compound & space group & theory & average Te-site bond length (6 nearest neighbors) [Å] \\
\hline
monoclinic lithium uranium telluride Li2UTe3 & C2/m, monoclinic & DFT-PBEsol & 2.988 \\